First-principles data

r²SCAN+rVV10 predicts that PaRb3Sb3Se8 in R-3m has an electrons per atom (filled shells, Rb 4p) of 6.0, a band centre from the valence band top (filled shells, Rb 4p) of -12.26 eV, an electrons per atom (filled shells, Pa 6d) of 2.4, an electrons per atom (filled shells, Pa 5f) of 1.8, a band centre from the valence band top (filled shells, Pa 5f) of -0.99 eV and an electrons per atom (filled shells, Sb 5s) of 2.0.